First-principles data

Crystal & Space group & Theory & Remark & Total magnetic moment per formula unit [μ_B] \\
\hline
RuCuC₅N₆O & I4mm & r²SCAN & another spin order may be lower & 1.00 \\
GdBiHfO2 & Cmcm & r²SCAN & the magnetic order is undecided & 0.00 \\
NiCo2Te4 & C2/m & r²SCAN & - & 0.00 \\
Cs3NiO2 & P42/mnm & N12-SX & - & 1.00 \\